First-principles data

| compound | symmetry | functional | result |
|---|---|---|---|
| rhombohedral HfSi$_3$O$_8$ | R3m | revPBE | unit cell volume (hexagonal axes) 735.8 Å³; number of formula units Z 3; volume per atom 20.44 Å³ |
| hexagonal cadmium sulfide | P6$_3$mc | PET-MAD-S 1.6+D3(BJ) (machine-learned potential) | unit cell volume 399.6 Å³; number of atoms in the cell 16 |
| orthorhombic Ga$_3$B$_2$As$_4$Sb | Imm2 | WC | unit cell volume 403.6 Å³; number of formula units Z 2 |
| monoclinic LiSbS$_2$ | C2/c | PET-MAD-S 1.6+D3(BJ) (machine-learned potential) | unit cell volume 332.4 Å³; number of formula units Z 4 |